First-principles data

At the r2SCAN+D3(BJ) level, C$_{28}$H$_{24}$N$_2$O$_4$S$_4$ in #2 shows a distance from hydrogen to the furthest atom in its first coordination sphere of 1.095 Å.